r2SCAN+U gives W2NiMgO8 (P1) an isochoric molar heat capacity at 50 K of 29 J/(mol K), an isochoric molar heat capacity at 100 K of 83 J/(mol K), an isochoric molar heat capacity at 200 K of 169 J/(mol K), an isochoric molar heat capacity at 298 K of 217 J/(mol K), an isochoric molar heat capacity at 600 K of 271 J/(mol K) and an isochoric molar heat capacity at 1000 K of 288 J/(mol K).